DFT results

Q: What does DFT (r2SCAN) give for triclinic gadolinium pyrosilicate?
A: The hull distance is 0.0 meV/atom, the atomization energy per atom is 6.83 eV/atom and the mass per unit volume is 5.91 g/cc.
In experiments on Gd2Si2O7 (P-1), the density is 5820 kg/m³ (293 K).

Task: estimate the r²SCAN+U result for Ca2CoZrO6 in P21/c.
Answer: lattice vibrational free energy at 50 K 64 meV/atom, lattice vibrational free energy at 100 K 63 meV/atom, lattice vibrational free energy at 200 K 55 meV/atom, lattice vibrational free energy at 298 K 40 meV/atom, lattice vibrational free energy at 600 K -44 meV/atom and lattice vibrational free energy at 1000 K -211 meV/atom

Task: estimate the DFT-PBEsol result for tetragonal Co₂USi₂ in P4/nmm.
Answer: mass per unit volume 9.945 g/cc, mean nearest-neighbor separation 2.384 Å, lattice constant a 3.836 Å, lattice parameter c 9.352 Å and average distance from the Co site to its first coordination shell 2.271 Å

Q: What does DFT (r2SCAN) give for monoclinic lead titanate in P2/c?
A: The valence-band Fröhlich constant is 2.97, the binding energy of the hole polaron is 172 meV, the m* (hole polaron) is 2.5 m_0 and the effective LO phonon energy ħω_LO is 55 meV.

Task: estimate the DFT (r2SCAN) result for tetragonal plutonium disulfide in P4/nmm.
Answer: mass per unit volume 8.28 g/cc
Measurements on PuS2 (phase not stated) find a density of 7.97 g/cm³ (pycnometry).

Task: estimate the DFT (r2SCAN) result for monoclinic K₃GeSe₃ in C2/m (-2.4% biaxial strain in the (010) plane).
Answer: wavenumber of the lowest-lying optical phonon at the Brillouin zone centre (negative if imaginary) 51.23 cm⁻¹, mean high-frequency relative permittivity 4.090 and directionally averaged long-wavelength refractive index 2.022

Task: estimate the r²SCAN+U result for orthorhombic FeZnSiO₄ in Cmcm.
Answer: hull distance 33 meV/atom and mass per unit volume 4.73 g/cc

Q: What does DFT (r2SCAN) give for ilmenite zinc metastannate?
A: The rms vibrational amplitude of zinc along a single axis at T = 298 K is 0.084 Å, the rms vibrational amplitude of tin along a single axis at T = 298 K is 0.065 Å and the rms vibrational amplitude of oxygen along a single axis at T = 298 K is 0.078 Å.

Task: estimate the hybrid DFT (HSE06) result for K2S in P42/mnm.
Answer: calculated lowest direct bandgap 2.401 eV

Task: estimate the r²SCAN with HSE06 band edges result for interstitial H in MgAl2SiN4 in I-42m (in the growth that favours it most).
Answer: defect formation enthalpy with the Fermi energy at midgap 1.59 eV

Task: estimate the MACE-MPA-0 (machine-learned potential) result for hexagonal BaRbSb in P6₃/mmc.
Answer: V/N 40.7 Å^3/atom

Q: What does r²SCAN shifted to the HSE06 gap give for monoclinic ScCuSeS in C2/m?
A: The calculated E_onset − Eg is 0.47 eV, the direct optical absorption onset E_onset at 10 μm⁻¹ is 2.41 eV, the direct absorption coefficient at 589 nm is 0.84 per μm and the ideal solar cell efficiency for a 0.5 μm thick absorber with direct absorption only is 16.1 %.

Q: What does hybrid DFT (HSE06) give for the orthorhombic CaBa₂S₃ (001) surface in Immm (13.0 Å film)?
A: The mean nearest-neighbor separation is 2.957 Å, the extent of the slab's atomic coordinates along the surface normal is 10.72 Å and the minimum atomic pair distance r_min is 2.825 Å.

Task: estimate the DFT (r2SCAN) result for tetragonal HgMg₄O₅ in I4/m.
Answer: CBM effective mass 0.32 m_0

Q: What does optB88-vdW give for trigonal Al₆CuPt₂ in P3̄m1?
A: The density of states N(E) averaged over approximately EF ± 0.2 eV is 0.347 states/eV per atom.

Task: estimate the r²SCAN+rVV10 result for trigonal ScCdLiBr₆ in P3̄1c.
Answer: V/N 27.1 Å^3/atom

Task: estimate the DFT (r2SCAN) result for orthorhombic In₉Ag₂Ca₃ in Immm.
Answer: number of 4d electrons per silver atom in filled states 9.8, occupied Ag 4d band centre relative to EF -5.37 eV, number of 5s electrons per indium atom in filled states 1.2, occupied In 5s band centre relative to EF -6.04 eV, number of 5p electrons per indium atom in filled states 2.4 and occupied In 5p band centre relative to EF -3.03 eV

Q: What does DFT (r2SCAN) give for the hexagonal Co₇W (101̄0) surface in P6̄m2 (outermost layer WCo, subsurface 2 Co)?
A: The work function is 4.52 eV.

Task: estimate the DFT (r2SCAN) result for CdGaPS in R3m.
Answer: formation energy from the elements -0.63 eV/atom

Q: What does r²SCAN+rVV10 give for PdGa (100)/CaMgC₂O₆ (101̄4)?
A: The d_min (film–substrate) is 2.24 Å and the interface dipole Δ is 0.70 eV.

Q: What does DFT-PBEsol give for tetragonal AlZnPdRh in P4mm (at 6 GPa)?
A: The V/N is 13.1 Å^3/atom.

Q: What does hybrid DFT (HSE06) give for ZrS in P4/nmm (-1.6% biaxial strain in the (110) plane) (remark: doubtful)?
A: The average vF is 5.381 10⁵ m/s.

Task: estimate the hybrid DFT (HSE06) result for a neutral Sb-site vacancy (VSb) in tetragonal RhSbO₄ in I4₁md (24-atom cell).
Answer: calculated largest spacing between adjacent energy levels near the Fermi level 1.036 eV and calculated energy separation between the highest filled and lowest empty states 0.000 eV

Q: What does DFT (r2SCAN) give for tetragonal Ga₂CuNaSe₄ in I4̄?
A: The hull distance is 54 meV/atom, the atomization energy per atom is 3.34 eV/atom and the mass per unit volume is 4.65 g/cc.

Task: estimate the DFT-PBEsol result for tetragonal Bi₃Sr₇O₂ in I4/mmm.
Answer: density of states N(E) averaged over approximately EF ± 0.4 eV 0.412 states/eV per atom, Voigt–Reuss–Hill shear modulus 19.34 GPa, Hill-averaged Young's modulus 49.30 GPa, stiffness matrix element C11 72.56 GPa, stiffness matrix element C12 30.13 GPa and stiffness matrix element C13 28.94 GPa

Task: estimate the DFT-PBEsol result for a neutral Cr-on-Se antisite in CrAsSe in Pca21 (24-atom cell, from the pure elements) (remark: doubtful).
Answer: defect formation energy 3.63 eV

Task: estimate the r²SCAN with HSE06's shift result for amorphous As40Ge11Te49 (remark: a learned potential made the glass).
Answer: n(1550 nm) 4.082

Q: What does DFT (r2SCAN) give for Na2C2 in I41/acd?
A: The number of 2p electrons per carbon atom in filled states is 3.3 and the centroid of the occupied C 2p PDOS (E_VBM = 0) is -1.42 eV.

Task: estimate the DFT (r2SCAN) result for MgS in R3m (at 600 K).
Answer: intragrain lattice thermal conductivity along a for a grain size of 100 nm 9.8 W/(m·K), b-axis lattice thermal conductivity of a single 100 nm grain 9.8 W/(m·K) and c-axis κph within one 100 nm crystallite 8.7 W/(m·K)

Q: What does DFT (r2SCAN) give for monoclinic PuPbLi₂Se₄ in P2/m?
A: The effective electron mass at 6° to the a direction is 11 m_0, the effective electron mass at 6° to the ab-plane normal is 11 m_0 and the electron effective mass along b is 19 m_0.

Task: estimate the DFT (r2SCAN) result for amorphous Si₁₈.₅Al₆.₈Sc₆.₈Ti₃.₆O₆₄.₄ (remark: a learned potential made the glass).
Answer: calculated bandgap with tail states 3.431 eV

Q: What does DFT (r2SCAN) give for monoclinic Ag₅Pd₂Ca₄ in P2/m?
A: The free-carrier plasma energy without interband screening is 4.98 eV, the minimum unscreened plasma energy over polarizations is 4.57 eV, the lowest-energy plasmon is 9.39 eV, the quasi-static Q_LSPR (−ε1/ε2) at 633 nm is 0.67, the absorptance averaged over the solar spectrum in the opaque limit is 36 % and the light transmittance τv of a 10 nm layer is 41 %.